Cs2PtTe2S (#12)
functional: r2SCAN+rVV10
total magnetic moment: 0.00 μB/formula unit

BiCuTeO6 (#13)
functional: r2SCAN
net magnetic moment: 0.00 μB/formula unit

Fr2UBr6 (#225)
functional: r2SCAN+U
net magnetic moment: 2.00 μB/formula unit

TmCu3I3Cl3 (#157)
functional: r2SCAN
remark: 4f moments left out
net moment per formula unit: 0.00 μB

Eu8(CN)(CN2)3I9 (#156)
functional: r2SCAN+rVV10
net magnetic moment: 56.0 μB per formula unit

Sr2ScO3F (P4/nmm)
functional: r2SCAN
magnetic moment: 0.00 μB per formula unit

CsSb2Br7 (#139)
functional: r2SCAN+rVV10
total spin moment per formula unit: 0.00 μB

CaFeMnGe2 (#119)
functional: HSE06
remark: other calculations of this phase find no net moment
magnetic moment: 7.13 μB per formula unit

Ni2Sc2O5 (#164)
functional: r2SCAN+U
total magnetic moment: 0.00 μB/formula unit

NaBa5Pd2 (#71)
functional: r2SCAN
magnetic moment: 0.46 μB/formula unit

Rb2NaGdF6 (I4/m)
functional: r2SCAN
remark: the magnetic order is undecided
magnetic moment: 7.0 μB per formula unit

SrBr2 (#61)
functional: r2SCAN+rVV10
total spin moment per formula unit: 0.00 μB